Formula, Space group, Theory, Result
CdKSb, "P4/nmm, #129", r2SCAN, volume of the conventional unit cell 193.1 Å³; number of atoms in the cell 6; volume per atom 32.18 Å³
θ-tantalum mononitride, -, r2SCAN+SOC, volume of the conventional unit cell (2 atoms) 21.51 Å³; volume per atom 10.76 Å³
Nb₃Pd₄Ta, "I4/mmm, #139", HSE06, volume of the conventional unit cell 255.0 Å³; number of formula units Z 2; volume per atom 15.94 Å³
Al₂In₄N₅Sb, "Cm, #8", PET-MAD-S 1.6 (machine-learned potential), volume of the conventional unit cell (Z = 2) 407.7 Å³; volume per atom 16.99 Å³
As₂Ca₂Cd, "Cmc2₁, #36", HSE06, volume of the conventional unit cell 513.6 Å³; number of formula units Z 4
Se₃Sr₂, "I4₁md, #109", PBEsol, volume of the conventional unit cell 540.5 Å³; number of formula units Z 4
SiC, Pmm2, PBE, volume of the conventional unit cell (8 atoms) 85.94 Å³; volume per atom 10.74 Å³
ZnZr, "R3̄m, #166", r2SCAN+rVV10, volume of the conventional unit cell (hexagonal axes) 1078 Å³; number of atoms in the cell 60